Computed values

Sc$_3$Br$_7$Cl [Cm, monoclinic] | r2SCAN+rVV10 | mean Bader charge (Sc): 1.82 e | mean Bader charge (Br): -0.67 e | mean Bader charge (Cl): -0.76 e
HgUO$_4$ [Cmmm, orthorhombic] | hybrid DFT (HSE06) | calculated least direct gap: 3.81 eV
La$_2$Pd$_3$CuGe$_4$ [P$\bar{4}$m2, tetragonal] | DFT (r2SCAN) | formation energy: -0.80 eV per atom
ordered Ta$_{0.5}$Nb$_{0.5}$Cr$_2$ [F$\bar{4}$3m, cubic] | DFT (r2SCAN) | lattice constant a: 6.890 Å | density: 9.784 g/cm³ | mean distance to the nearest neighbour: 2.576 Å | mean distance from Cr to its 6 nearest neighbours: 2.436 Å
CsCdAsSe3 [P21/c], V on As's site | r2SCAN+rVV10 with HSE06 band edges | transition level above valence band (+2/+1): 0.48 eV | transition level below conduction band (+2/+1): 2.35 eV | transition level above valence band (-1/-2): 2.09 eV | transition level below conduction band (-1/-2): 0.74 eV | transition level above valence band (-2/-3): 2.40 eV | transition level below conduction band (-2/-3): 0.43 eV
La3Ga3Al2 [Cmcm] | DFT (r2SCAN) | plasma frequency: 2.21 eV | rms Fermi velocity: 2.84 ×10⁵ m/s | resistivity times mean free path: 30.6 ×10⁻¹⁶ Ω m² | lowest plasma frequency: 1.86 eV | highest plasma frequency: 2.54 eV | resistivity times mean free path along best axis: 23.8 ×10⁻¹⁶ Ω m²
YNiCu [Pmma] | DFT (r2SCAN) | volume: 17.6 Å³ per atom
LaAgSi [I4$_1$md, tetragonal], lattice parameters set to LaZnSi values | MACE-MPA-0 (machine-learned potential) | lowest optical phonon at the zone centre (negative if imaginary): 78.31 cm⁻¹
dicesium zinc tetrachloride (Cs$_2$ZnCl$_4$) [Pnma, orthorhombic] | r2SCAN+rVV10 | elastic constant (C44): 6.2 GPa | elastic constant (C55): 7.2 GPa | elastic constant (C66): 7.9 GPa
Ga$_3$Se$_4$ [P$\bar{4}$3m, cubic] | r2SCAN+rVV10 | mean Bader charge (Ga): 0.95 e | mean Bader charge (Se): -0.71 e
Ba$_2$MnVO$_6$ [Fm$\bar{3}$m, cubic], external pressure of 10 GPa | PBEsol+SOC | density of states within about 0.2 eV of the Fermi level: 0.227 states/eV per atom | largest spin moment on one atom: 2.236 μB | largest orbital moment on one atom, in size: 0.013 μB
Ba$_7$Nb(BO$_3$)$_6$ (3$\bar{2}$$\bar{1}$2) [R$\bar{3}$, rhombohedral], terminated by O over 2 O, from the bulk band edges | hybrid DFT (HSE06) | surface ionization energy: 3.59 eV
Au$_5$Zn$_4$In [P4/mmm, tetragonal] | DFT (r2SCAN) | electrons per atom (filled shells, Au 5d): 9.8 | band centre from the Fermi level (filled shells, Au 5d): -5.16 eV | electrons per atom (filled shells, Zn 3d): 10 | band centre from the Fermi level (filled shells, Zn 3d): -7.97 eV | electrons per atom (filled shells, In 5s): 1.3 | band centre from the Fermi level (filled shells, In 5s): -5.76 eV
Rh$_4$Ga$_3$Sn [I4/mmm, tetragonal] | DFT (r2SCAN) | permittivity at 633 nm (ε1): 2.7 | permittivity at 633 nm (ε2): 16
RuPdNi$_2$ [P4/mmm, tetragonal] | PET-OMat-S (machine-learned potential) | lowest optical phonon at the zone centre (negative if imaginary): 133.7 cm⁻¹
monocalcium aluminate-II, antisite calcium on the aluminum sublattice (Ca$_\text{Al}$), Wyckoff site 4e at 0.3, 0.1, 0.89, growth conditions giving the lowest defect formation energy | r2SCAN with HSE06 band edges | formation energy with Fermi level at valence band top (charge 0): 3.54 eV | formation energy with Fermi level at valence band top (charge -1): 5.20 eV
lead tetraborate (PbB$_4$O$_7$) [Pmn2$_1$, orthorhombic], boron-site silicon (Si$_\text{B}$), Wyckoff 4b, (x, y, z) = (0.12, 0.67, 0.49) | DD-RSH-CAM (remark: further charges may be stable) | transition level above valence band (+1/0): 6.44 eV | transition level below conduction band (+1/0): 0.43 eV
BaAu$_2$SiS$_4$ [I222, orthorhombic], holes | HSE06 + SOC | Seebeck coefficient at 300 K (doping 1e+18 per cm³): 410 μV/K | Seebeck coefficient at 300 K (doping 1e+19 per cm³): 217 μV/K | Seebeck coefficient at 300 K (doping 1e+20 per cm³): 70 μV/K
Pm3TmS6 [R-3] | hybrid DFT (HSE06) (remark: 4f levels left out) | calculated least direct gap: 3.61 eV
LuNiC$_2$ [Amm2, orthorhombic] | DFT (r2SCAN) | plasma frequency: 3.40 eV | rms Fermi velocity: 4.76 ×10⁵ m/s | resistivity times mean free path: 21.0 ×10⁻¹⁶ Ω m² | lowest plasma frequency: 1.88 eV | highest plasma frequency: 4.92 eV | resistivity times mean free path along best axis: 9.93 ×10⁻¹⁶ Ω m²
HfTaS₃Se [Pm, #6], two-dimensional (2D) nanosheet, N = 3 layers | rVV10 | cleavage energy: 0.46 J/m²
KAgPo [P4/nmm, tetragonal] | r2SCAN+rVV10 | field gradient Vzz (Po): 9.93 ×10²¹ V/m² | field gradient's asymmetry (Po): 0.00
Y$_3$In$_3$TiSe$_8$ [R$\bar{3}$m, rhombohedral] | r2SCAN+rVV10 | shear modulus: 26.0 GPa | Young's modulus: 62.9 GPa | Poisson ratio: 0.21 | density: 5.11 g/cm³ | hydrostatic bulk modulus: 35.7 GPa | universal anisotropy index: 0.56
orthorhombic As$_2$O$_5$(101) with a rhombohedral RhF$_3$(0001) overlayer | r2SCAN+rVV10 | work of separation: 1.55 J/m² | shortest distance across: 1.79 Å | interface dipole: 1.19 eV
CsAuCd$_2$ (10$\bar{1}$4) [R3m, rhombohedral] | DFT (r2SCAN) | surface energy: 0.36 J/m²
FeB [Cmcm] | r2SCAN+DMFT at 600 K with a fixed double counting | magnetic ions' share of the states at the poorer edge of the gap by DMFT, taken as 0 if there is no gap or a wide band sets it: 0.00 % | mean lasting moment of the Fe atoms by DMFT: 0.89 μB
CrPSe$_3$S [C2/m, monoclinic], for T = 300 K | r2SCAN+rVV10 | lattice thermal conductivity within one 100 nm grain (a): 4.1 W/(m K) | lattice thermal conductivity within one 100 nm grain (b): 2.8 W/(m K) | lattice thermal conductivity within one 100 nm grain (c): 0.61 W/(m K)
Ca$_2$CuAg [P2$_1$/m, monoclinic] | DFT (r2SCAN) | interband ε2 (3 eV): 3.9 | interband ε2 (5 eV): 2.2
chrome carbide (Cr$_3$C$_2$) [Cmcm, orthorhombic], chromium-site iron (Fe$_\text{Cr}$) (site 2 of 2), 1 out of 18 | DFT (r2SCAN) | density of states within about 0.4 eV of the Fermi level: 0.765 states/eV per atom
SrTiTeO$_6$ [P312, trigonal], conduction electrons | HSE06 + SOC | Seebeck coefficient at 600 K (doping 1e+18 per cm³): -590 μV/K | Seebeck coefficient at 600 K (doping 1e+19 per cm³): -392 μV/K | Seebeck coefficient at 600 K (doping 1e+20 per cm³): -206 μV/K | Seebeck coefficient at 600 K (doping 1e+21 per cm³): -67 μV/K
Sc2NH2 [P-3m1] | DFT (r2SCAN) | permittivity at 633 nm (ε1): 4.0 | permittivity at 633 nm (ε2): 6.9
Co$_{16}$Ni$_8$Au$_3$ [P$\bar{3}$m1, trigonal] | DFT (r2SCAN) (remark: the magnetic order is undecided) | net magnetic moment: 1.31 μB per atom